orthorhombic Sn$_8$AgLa$_4$ [Pmm2] was studied in DFT-r2SCAN, where its electrons per atom (filled shells, La 5d) equals 2.2, its band centre from the Fermi level (filled shells, La 5d) equals -1.89 eV, its electrons per atom (filled shells, La 4f) equals 0.1, its band centre from the Fermi level (filled shells, La 4f) equals -1.32 eV, its electrons per atom (filled shells, Ag 4d) equals 9.7 and its band centre from the Fermi level (filled shells, Ag 4d) equals -5.46 eV.
Within DFT-PBEsol, tetragonal Al$_4$RhLaSi$_2$ [P4/mmm] is found to have a density of states within about 0.2 eV of the Fermi level of 0.318 states/eV per atom, a shear modulus (Hill average) of 54.04 GPa, a Young's modulus (Hill average) of 138.7 GPa, an elastic constant C11 of 174.1 GPa, an elastic constant C12 of 70.33 GPa and an elastic constant C13 of 73.04 GPa.
monoclinic SnCaAs$_2$O$_8$ [C2/m] was studied in DFT-PBEsol (remark: doubtful), where its hole mass (harmonic mean over directions) equals 2.044 m_e.
Within r²SCAN+U, Sr2FeSnO6 [P4/mmm] is found to have an electrons per atom (filled shells, O 2p) of 5.2 and a band centre from the Fermi level (filled shells, O 2p) of -2.42 eV.
Within DFT-r2SCAN, trigonal Pt$_2$RhMg$_3$ [P$\bar{3}$m1] is found to have a formation energy of -0.8 eV/atom.
Within DFT-r2SCAN, orthorhombic Sc$_6$SiS$_4$ [Cmcm] is found to have a mean Bader charge (Sc) of 1.48 e, a mean Bader charge (Si) of -2.27 e and a mean Bader charge (S) of -1.65 e.
The (100) surface of NaAuIn2 [Cmcm] (ending in NaAuIn2 over NaAuIn2) was studied in DFT-r2SCAN, where its surface energy equals 0.7 J/m2.
Within r²SCAN+U and HSE06, cubic K$_2$PbNi(NO$_2$)$_6$ (potassium lead hexanitronickelate(II)) [Fm$\bar{3}$] is found to have a highest polar longitudinal frequency of 1379 cm-1.